Computed values

HSE gives an osmium-for-silicon substitution in glassy Si4N2O5 (remark: this method failed its lab check in oxides; a learned potential made the glass; HSE06 spreads holes too much in silica) a σ of ε(+1/0) − E_VBM over sites of 0.34 eV, a σ of ε(0/-1) − E_VBM over sites of 0.38 eV and a σ of ε(-1/-2) − E_VBM over sites of 0.71 eV.